According to r2SCAN+D3(BJ), TaNbAgS4 (space group No. 156) has a volume of the conventional unit cell of 130.1 Å³ and a number of atoms in the cell of 7.
According to r2SCAN meta-GGA, La3B2N5 (space group P21/c) has a volume of the conventional unit cell of 1097 Å³, a number of formula units Z of 8 and a volume per atom of 13.71 Å³.
According to HSE06 hybrid DFT, NbCrMo4 (space group No. 10) has a volume of the conventional unit cell of 90.55 Å³, a number of atoms in the cell of 6 and a volume per atom of 15.09 Å³.
At the r2SCAN meta-GGA level, Na2AgRhCl6 (space group Fm-3m) shows a volume of the conventional unit cell of 967.5 Å³, a number of formula units Z of 4 and a volume per atom of 24.19 Å³.
According to r2SCAN+rVV10, Y2GaSiI2 (space group P3m1) has a volume of the conventional unit cell (Z = 1) of 166.9 Å³.
At the r2SCAN meta-GGA level, ZnNb4S8 (space group No. 216) shows a volume of the conventional unit cell (Z = 4) of 1010 Å³ and a volume per atom of 19.43 Å³.
According to HSE06 hybrid DFT, Cu2Au2Ag (space group C2/c) has a volume of the conventional unit cell (Z = 4) of 309.8 Å³.
According to DFT (PBE), HfWN2 (space group No. 123) has a volume of the conventional unit cell of 43.78 Å³, a number of formula units Z of 1 and a volume per atom of 10.94 Å³.
According to DFT (PBEsol), LiAg3HfTe4 (space group No. 215) has a volume of the conventional unit cell (Z = 1) of 260.4 Å³ and a volume per atom of 28.94 Å³.
At the r2SCAN meta-GGA level, Ho4PbC3 (space group P63/mmc) shows a volume of the conventional unit cell (Z = 2) of 309.9 Å³ and a volume per atom of 19.37 Å³.
At the r2SCAN meta-GGA level, Ga4AlN4As (space group I-4m2) shows a volume of the conventional unit cell (Z = 2) of 260.0 Å³.
According to PET-OMat-S (machine-learned potential), LaPbAlNbO6 (space group No. 216) has a volume of the conventional unit cell of 497.5 Å³ and a number of atoms in the cell of 40.
According to DFT (PBE), α-LiGaO2 has a volume of the conventional unit cell (hexagonal axes, Z = 3) of 109.9 Å³.
At the HSE06 hybrid DFT level, NiPtIr12 (space group P-1) shows a volume of the conventional unit cell (Z = 1) of 193.9 Å³.
At the r2SCAN meta-GGA level, TiNi6Sb (space group P4/mmm) shows a volume of the conventional unit cell (8 atoms) of 95.84 Å³ and a volume per atom of 11.98 Å³.
According to PET-OMat-S (machine-learned potential), InBPSb (space group No. 11) has a volume of the conventional unit cell (Z = 2) of 177.4 Å³.
At the r2SCAN meta-GGA level, CaPt6P2 (space group Pa-3) shows a volume of the conventional unit cell of 607.0 Å³ and a number of formula units Z of 4.
According to PET-OMat-S (machine-learned potential), MgZrO3 (space group No. 221) has a volume of the conventional unit cell of 69.22 Å³ and a number of atoms in the cell of 5.
According to r2SCAN meta-GGA, LiVN2 (space group No. 9) has a volume of the conventional unit cell of 286.4 Å³ and a number of formula units Z of 8.
At the optB88-vdW level, Li (space group No. 229) shows a volume of the conventional unit cell (2 atoms) of 39.76 Å³.
At the r2SCAN meta-GGA level, ErCo2Ge2 (space group I4/mmm) shows a volume of the conventional unit cell (10 atoms) of 154.8 Å³.
At the HSE06+D3(BJ) level, C6H4BCl3N2Te (space group No. 12) shows a volume of the conventional unit cell (68 atoms) of 991.5 Å³.
At the DFT (PBE) level, Ba4Ru3O10 (space group Cmce) shows a volume of the conventional unit cell (Z = 4) of 1023 Å³ and a volume per atom of 15.05 Å³.
At the r2SCAN meta-GGA level, AgNi2Ga (space group No. 123) shows a volume of the conventional unit cell (4 atoms) of 51.22 Å³.